Calculated properties

PBE0 predicts that Sr on Hf's site next to interstitial H in HfO2 [Pca21] (remark: the host may rearrange around Sr_Hf–H_i(+2); the host may rearrange around Sr_Hf(+1)) has a pairing energy (Sr_{Hf}[+1] + Hᵢ[+1] → (Sr_{Hf}-Hᵢ)[+2], energy released on pairing) of 0.11 eV.

r2SCAN+U gives MnFe2(PO4)3 [Pm] an electron DOS effective mass of 3.7 mₑ, an effective conduction band density of states (300 K) of 1.8e+20 cm⁻³, a CB1–CB2 separation within the CBM spin channel of 0.02 eV, an effective hole mass of 1.7 mₑ, a hole density-of-states effective mass of 2.5 mₑ and a Nv at 300 K of 9.9e+19 cm⁻³.

r2SCAN predicts that Cu2ZnSiTe2S2 [C2] has a r2SCAN-BTE phonon thermal conductivity at 300 K, maximised over all directions of 6.11 W/m-K.

r2SCAN shifted to the HSE06 gap predicts that BaLuSi₄N₇ [P6₃mc, hexagonal] has a refractive index n (λ → ∞) of 2.16, an ε∞ of 4.67, a refractive index at a wavelength of 589 nm of 2.21, a birefringence in the long-wavelength limit of 0.009, a birefringence at 589 nm of 0.012 and an Abbe number of 35.

r2SCAN+rVV10 shifted to the HSE06 gap predicts that C₈H₁₂BGaIN₄S₂ [C2/m, monoclinic] has a refractive index n (λ → ∞) of 1.90, an ε∞ of 3.60, a refractive index at a wavelength of 589 nm of 1.96, a birefringence in the long-wavelength limit of 0.268, a birefringence at 589 nm of 0.299 and an Abbe number of 18.

r2SCAN predicts that TbCo₉Si₂ [I4₁/amd, tetragonal] has a Tb 5d projected DOS at the Fermi level (states/eV per Tb atom) of 0.53, a Co 3d projected DOS at the Fermi level (states/eV per Co atom) of 0.72 and a Si 3p projected DOS at the Fermi level (states/eV per Si atom) of 0.36.

PBEsol predicts that ZrVInC [P-3m1, trigonal] has a formation energy of -0.55 eV per atom.

r2SCAN gives CuSc₃O₅ [P2₁/m, monoclinic] a mass per unit volume of 4.25 g/cm³ and a cohesive energy Ec of 6.56 eV per atom.

PBEsol predicts that Fr₂MgZnI₆ [P-3m1, trigonal] has an average volume per atom of 39.4 Å^3/atom.

PBEsol predicts that Hg3STeSe [Cc] has an average volume per atom of 29.3 Å^3/atom.

DD-RSH-CAM predicts that antisite Al on the Ge sublattice (AlGe) in CuAlGeS₄ [I-4, tetragonal] (remark: further charges may be stable) has a charge-state transition level (0/-1) referenced to the VBM of 1.66 eV and a charge-state transition level (0/-1) under the CBM of 2.01 eV.

r2SCAN gives Hf₂Cu₂Zn [P4/mbm, tetragonal] an average Bader charge of Hf of 1.55 e, an average Bader charge of Cu of -1.31 e and an average Bader charge of Zn of -0.48 e.